Computed values

Formula  Space group  Theory  Result
ScTaS4  P2/m  r2SCAN meta-GGA  cell volume 133.6 Å³; number of formula units Z 1; volume per atom 22.27 Å³
Mo2Ru5Co  Amm2  MACE-MPA-0 (machine-learned potential)  volume of the conventional unit cell (Z = 2) 223.7 Å³